{"compound": "VAlO3", "space_group": "P6_3/mmc", "method": "PBEsol", "remark": "another spin order may be lower", "net magnetic moment [μB/formula unit]": 2.0}
{"compound": "Ba8AgGa2", "space_group": "C2/m", "method": "r2SCAN+rVV10", "remark": "the magnetic order is undecided", "magnetic moment [μB per formula unit]": 3.71}
{"compound": "Rb2Pu2O7", "space_group": "Imma", "method": "r²SCAN", "net moment [μB per formula unit]": 3.00}
{"compound": "LaPtAuSn", "space_group": "F-43m", "method": "PBE", "total spin moment [μB per formula unit]": 0.00}
{"compound": "Co2Pd2Zn3", "space_group": "I4/mmm", "method": "r²SCAN", "total magnetic moment [μB/formula unit]": 3.61}
{"compound": "MnFeTe2", "space_group": "P-3m1", "method": "PBEsol", "remark": "another spin order may be lower", "magnetic moment per formula unit [μB]": 4.79}
{"compound": "ScSiSe3", "space_group": "R-3", "method": "r2SCAN+rVV10", "magnetic moment [μB/formula unit]": 0.00}
{"compound": "IrBi2", "space_group": "Pnma", "method": "r²SCAN", "magnetic moment [μB per formula unit]": 0.00}